Simulation summary

crystal	symmetry	system	theory	maximum dynamically screened moment of a d shell in the paramagnetic state [μB]	largest instantaneous d-shell moment m_inst [μB]	quasiparticle mass enhancement
D019 Fe3Ga	No. 194	under biaxial strain of -0.8% in the (10-10) plane	PBEsol+DMFT	1.472	2.182	3.758